DFT results

r2SCAN+rVV10 with HSE06 band edges gives Te on Cd's site in Cd4Te3S (Pmm2) (site 1a at 0 0 0) a ZPL (e⁻ capture at q = +1) of 0.79 eV, a relaxation energy for electron capture in charge state +1 of 0.44 eV, an average phonon energy for electron capture in charge state +1 of 14 meV and a classical CC-diagram barrier to nonradiative electron trapping by a defect of charge +1 of 0.07 eV. r2SCAN with HSE06 band edges predicts that aluminum replacing titanium (Al_Ti) in CaTi2O5 (Pbam, orthorhombic) (on the 4e position, fractional coordinates 0, 0, 0.24) (remark: further charges may be stable) has a ZPL (e⁻ capture at q = 0) of 3.19 eV, a relaxation energy for electron capture in charge state 0 of 1.25 eV, an average phonon energy for electron capture in charge state 0 of 58 meV, a lower limit on the Huang–Rhys factor for electron capture by a center of charge 0 of 21.6, a classical CC-diagram barrier to nonradiative electron trapping by a defect of charge 0 of 0.75 eV and a peak photon energy emitted if electron capture by the 0 charge state is radiative of 1.94 eV. r2SCAN with HSE06 band edges predicts that V on Ge's site in Sr2GeO4 (P21/c) has a zero-phonon line for hole capture in charge state 0 of 3.95 eV, an E_rel (h⁺ capture at q = 0) of 1.24 eV, an avg. phonon energy (h⁺ capture at q = 0) of 77 meV, a lower bound on the HR factor for hole capture at charge 0 of 16.2, a classical energy barrier for hole capture by multiphonon emission at charge 0 of 1.48 eV and a luminescence band maximum for radiative capture of a hole by the defect with charge 0 of 2.71 eV. r2SCAN with HSE06 band edges predicts that lead replacing bismuth (Pb_Bi) in tetragonal scheelite BiVO4 (I41/a, tetragonal) has a ZPL (e⁻ capture at q = 0) of 2.50 eV, a relaxation energy for electron capture in charge state 0 of 0.57 eV, an average phonon energy for electron capture in charge state 0 of 66 meV, a lower limit on the Huang–Rhys factor for electron capture by a center of charge 0 of 8.6, a classical CC-diagram barrier to nonradiative electron trapping by a defect of charge 0 of 1.65 eV and a peak photon energy emitted if electron capture by the 0 charge state is radiative of 1.93 eV.